DFT results

hybrid DFT (HSE06) predicts that Bi on Ti's site in Bi4Ti3O12 [Pc] (site 2a at 0.83 0.25 0.49) has a trap level E_t − E_v (+/−) of 1.71 eV and a trap depth E_c − E_t (+/−) of 2.12 eV.

DFT (r2SCAN) predicts that Zn on Sn's site next to a vacancy of O in rutile SnO2 [P42/mnm] has a trap level E_t − E_v (+/0) of -0.07 eV.

r2SCAN with HSE06 band edges predicts that a N dopant on an O site in LaSb₅O₁₂ [R3̄m] (site 18h at 0.13 0.87 0.72) has a trap level E_t − E_v (0/−) of 2.09 eV and a trap depth E_c − E_t (0/−) of 2.61 eV.

r2SCAN+rVV10 with HSE06 band edges gives an Ac-on-Rb antisite in Rb₃Ac₂BiS₆ [C2/m] (site 4g at 0 0.33 0) (remark: further charges may be stable) a trap level E_t − E_v (2+/+) of 2.39 eV and a trap depth E_c − E_t (2+/+) of 1.37 eV.

r2SCAN with HSE06 band edges gives a Ti dopant on a La site in A-type La₂O₃ a trap level E_t − E_v (+/0) of 4.24 eV, a trap depth E_c − E_t (+/0) of 1.05 eV, a trap level E_t − E_v (0/−) of 4.58 eV, a trap depth E_c − E_t (0/−) of 0.71 eV, a trap level E_t − E_v (−/2−) of 4.81 eV and a trap depth E_c − E_t (−/2−) of 0.48 eV.

r2SCAN+rVV10 with HSE06 band edges predicts that a Sb dopant on a Te site in Cs₂Te₂ [Pbam] has a trap level E_t − E_v (+/0) of 0.05 eV, a trap depth E_c − E_t (+/0) of 1.78 eV, a trap level E_t − E_v (0/−) of 0.90 eV and a trap depth E_c − E_t (0/−) of 0.93 eV.

hybrid DFT (HSE06) predicts that a Se dopant on a P site paired with a P-on-In antisite in zincblende InP has a trap level E_t − E_v (2+/+) of 0.19 eV and a trap depth E_c − E_t (2+/+) of 1.16 eV.

DD-RSH-CAM predicts that a Cu dopant on a Zn site in ZnBr₂ [I4₁/acd] has a trap level E_t − E_v (0/−) of 3.88 eV and a trap depth E_c − E_t (0/−) of 2.28 eV.

hybrid DFT (HSE06) predicts that N on O's site in monoclinic Y2O3 [C2/m] (site 2a at 0 0 0) (remark: further charges may be stable) has a trap level E_t − E_v (3+/0) of 1.50 eV, a trap depth E_c − E_t (3+/0) of 4.11 eV, a trap level E_t − E_v (0/−) of 2.00 eV and a trap depth E_c − E_t (0/−) of 3.61 eV.

hybrid DFT (HSE06) gives a F dopant on an O site in Ca₃MgO₄ [Cmmm] (site 4i at 0 0.26 0) (remark: further charges may be stable) a trap level E_t − E_v (+/0) of 5.58 eV and a trap depth E_c − E_t (+/0) of 0.03 eV.

hybrid DFT (HSE06) predicts that an O dopant on a N site in BeGeN₂ [Pna2₁] (site 4a at 0.07 0.12 0.37) has a trap level E_t − E_v (+/−) of 3.60 eV and a trap depth E_c − E_t (+/−) of 1.42 eV.

r2SCAN with HSE06 band edges predicts that a Mg dopant on a Sm site in CsSm(CO₃)₂ [C2/c] (remark: further charges may be stable; 4f levels left out) has a trap level E_t − E_v (0/−) of 1.98 eV and a trap depth E_c − E_t (0/−) of 4.06 eV.

hybrid DFT (HSE06) gives a native Pr interstitial in Pr₂O₂Te [I4/mmm] (remark: further charges may be stable; 4f levels left out) a trap level E_t − E_v (3+/2+) of 1.15 eV, a trap depth E_c − E_t (3+/2+) of 1.21 eV, a trap level E_t − E_v (2+/+) of 1.27 eV, a trap depth E_c − E_t (2+/+) of 1.10 eV, a trap level E_t − E_v (+/−) of 2.00 eV and a trap depth E_c − E_t (+/−) of 0.36 eV.

r2SCAN with HSE06 band edges predicts that F vacancy in orthorhombic BaF2 [Pnma] (site 4c at 0.47 0.25 0.83) has a trap level E_t − E_v (+/0) of 6.75 eV, a trap depth E_c − E_t (+/0) of 2.37 eV, a trap level E_t − E_v (0/−) of 8.14 eV and a trap depth E_c − E_t (0/−) of 0.98 eV.

hybrid DFT (HSE06) predicts that an In-on-Ag antisite in Ag₂InGaTe₄ [I4̄] (site 2a at 0 0 0) (remark: further charges may be stable) has a trap level E_t − E_v (2+/0) of 0.90 eV and a trap depth E_c − E_t (2+/0) of 0.23 eV.

r2SCAN with HSE06 band edges predicts that a Sr dopant on a Na site in Na₂PtH₆ [Fm3̄m] has a trap level E_t − E_v (+/0) of 4.47 eV and a trap depth E_c − E_t (+/0) of 0.13 eV.